First-principles data

ordered Sn0.5Ge0.5N [Ima2, No. 46] was studied in AFQMC, where its cohesive energy equals 4.273 eV per atom.
V4SbS8 [F-43m] was studied in r²SCAN, where its cohesive energy equals 4.41 eV per atom, its ρ equals 3.76 g/cm3 and its formation energy with SOC equals -0.953 eV per atom.